First-principles data

At the r²SCAN level, orthorhombic intermetallic Ca$_3$Al$_8$ (space group No. 71) shows a computed band gap E$_g$ of 0.00 eV.
At the r²SCAN level, tetragonal intermetallic BaNiPb$_3$ (space group No. 107) (on the lattice of BaPdPb3) shows a computed band gap E$_g$ of 0.00 eV.
At the LDA level, rhombohedral copper silicide Cu$_6$Si (space group No. 166) shows a computed band gap E$_g$ of 0.00 eV.
According to HSE06, monoclinic intermetallic Rh$_2$Pt$_8$Sn (space group No. 12) has a computed band gap E$_g$ of 0.00 eV.